Computed values

[DFT-HSE06] monoclinic Bi3ScCr2O12 (space group C2/c): theoretical lowest direct bandgap = 3.02 eV, theoretical band gap with SOC = 2.88 eV, theoretical minimum direct band gap with spin-orbit coupling = 2.98 eV
[DFT-r2SCAN] rhombohedral Ag3MnSc3S8 (space group R-3m): theoretical lowest direct bandgap = 0.50 eV
[DFT-HSE06] triclinic C6H3KN8O9 (space group P-1): theoretical lowest direct bandgap = 3.08 eV, theoretical band gap with SOC = 3.06 eV
[r2SCAN+rVV10] C10H22MgO2 (space group C2/c): theoretical lowest direct bandgap = 3.60 eV
[DFT-HSE06] monoclinic Ba2HgSbP (space group P21/m): theoretical lowest direct bandgap = 0.76 eV, theoretical band gap with SOC = 0.66 eV, theoretical minimum direct band gap with spin-orbit coupling = 0.75 eV
[DFT-HSE06] tetragonal Cs2NaMg2H7 (space group I4/mmm): theoretical lowest direct bandgap = 4.05 eV, theoretical band gap with SOC = 4.04 eV
[r2SCAN+rVV10] triclinic C10H9NO5S (space group P-1): theoretical lowest direct bandgap = 3.82 eV
[DFT-HSE06] Ra2P2S6 (space group P21/c): theoretical lowest direct bandgap = 4.34 eV
[r2SCAN+rVV10] orthorhombic P3N3Cl3F3 (space group Cmc21): theoretical lowest direct bandgap = 5.99 eV
[DFT-HSE06] hexagonal RbNbSi3O9 (space group P-6c2): theoretical lowest direct bandgap = 5.14 eV, theoretical band gap with SOC = 5.12 eV
[DFT-HSE06] tetragonal K2AlH4F (space group P4/mmm): theoretical lowest direct bandgap = 3.72 eV, theoretical band gap with SOC = 3.09 eV
[DFT-HSE06] trigonal W3MoSe6S2 (space group P3m1): theoretical lowest direct bandgap = 1.06 eV, theoretical band gap with SOC = 0.79 eV, theoretical minimum direct band gap with spin-orbit coupling = 0.79 eV
[GW (G₀W₀@r2SCAN)] rhombohedral Ca3SiO5: theoretical lowest direct bandgap = 5.70 eV, Z(VBM) = 0.78, quasiparticle renormalization factor Z at the CBM = 0.86
[DFT-HSE06] matlockite-type SrClF (space group P4/nmm): theoretical lowest direct bandgap = 7.34 eV, theoretical band gap with SOC = 7.29 eV
[r2SCAN+rVV10] tetragonal KLaS4 (space group P4/nbm): theoretical lowest direct bandgap = 2.03 eV
[DFT-HSE06] cubic Y2O3 (space group Ia-3): theoretical lowest direct bandgap = 5.68 eV, theoretical band gap with SOC = 5.65 eV; vs lab value: band gap 5.6 eV (approximate value), band gap 5.6 eV (cubic)
[r2SCAN+rVV10] orthorhombic YSeBr (space group Pmmn): theoretical lowest direct bandgap = 2.70 eV
[r2SCAN+U] monoclinic FeO (space group C2/c): theoretical lowest direct bandgap = 1.80 eV
[DFT-HSE06] orthorhombic K2HfTeSe2 (space group Cmcm): theoretical lowest direct bandgap = 1.74 eV, theoretical band gap with SOC = 1.69 eV, theoretical minimum direct band gap with spin-orbit coupling = 1.69 eV
[DFT-HSE06] BeIn2Se4 (space group I-42m): theoretical lowest direct bandgap = 1.99 eV, theoretical band gap with SOC = 1.84 eV, theoretical minimum direct band gap with spin-orbit coupling = 1.84 eV
[DFT-HSE06] InAsS3 (space group Pnma): theoretical lowest direct bandgap = 1.72 eV, theoretical band gap with SOC = 1.65 eV
[DFT-HSE06] orthorhombic K2Ag2ZrSe4 (space group C222): theoretical lowest direct bandgap = 2.70 eV, theoretical band gap with SOC = 2.40 eV
[DFT-HSE06] monoclinic ZnSe2O5 (space group C2/c): theoretical lowest direct bandgap = 4.61 eV, theoretical band gap with SOC = 4.47 eV
[DFT-HSE06] rhombohedral ScIn3S6 (space group R3): theoretical lowest direct bandgap = 2.43 eV, theoretical band gap with SOC = 2.30 eV